According to r2SCAN+rVV10, Na1 Nb1 Te2 (space group P63/mmc) has a computed band-gap energy of 0.6 eV.
According to HSE06 + SOC, free carriers (electrons) in ZrPdSn (space group F-43m) has a peak τ-scaled power factor σS²/τ at room temperature of 13 ×10¹⁰ W/(m K² s), a peak τ-scaled power factor σS²/τ at 600 K of 34 ×10¹⁰ W/(m K² s) and a peak τ-scaled power factor σS²/τ at 900 K of 59 ×10¹⁰ W/(m K² s).
At the r2SCAN level, TiRu<sub>4</sub>SiGe<sub>2</sub> (space group Pmmm) shows a K<sub>0</sub> of 247 GPa.
At the r2SCAN+rVV10 and PBEsol+U level, MnIn<sub>2</sub>Se<sub>2</sub>S<sub>2</sub> (space group C2) shows a frequency of the highest polar LO mode of 328 1/cm.
According to r2SCAN, Rh<sub>4</sub>SnSi<sub>3</sub> (space group Pm) has a zz component of the Sn electric-field-gradient tensor in its principal axis system of -13.0 ×10²¹ V/m² and a quadrupole asymmetry parameter for tin of 0.73.
According to HSE06, a chemically disordered alloy of La<sub>3</sub>Ta<sub>0.5</sub>Sb<sub>0.5</sub>O<sub>7</sub> (space group Cmcm) has a computed band-gap energy of 5.1 eV.
According to r2SCAN, SrGa<sub>2</sub>B<sub>2</sub>N (space group I4/mmm) (at 5 GPa) has an average volume per atom of 13 Å^3/atom.
At the r2SCAN level, Tl3Sc(PO4)2 (space group P-3m1) shows an average volume per atom of 15 Å^3/atom.
According to PBE0, ErReO<sub>5</sub> (space group I-4) has an average volume per atom of 19 Å^3/atom.
According to r2SCAN shifted to the HSE06 gap, KAg(SO<sub>4</sub>)<sub>2</sub> (space group P-1) has a computed absorption onset relative to the band gap of 0.10 eV, a lowest photon energy with direct absorption coefficient α<sub>dir</sub> ≥ 10 μm⁻¹ of 2.28 eV, an α at 589 nm (direct transitions only) of 0.00 per μm and a η<sub>max</sub> of an ideal 0.5 μm thick solar cell (direct transitions only) of 17.3 %.
According to r2SCAN, BaCr<sub>2</sub>H<sub>6</sub> (space group Cmmm) has a Cr–H nearest-neighbor distance of 1.79 Å and a Ba–H nearest-neighbor distance of 2.80 Å.
According to HSE06, Ge<sub>2</sub>W<sub>9</sub>O<sub>27</sub> (space group Cm) has a magnitude of the largest W magnetic moment within atomic spheres of 0.35 μ_B.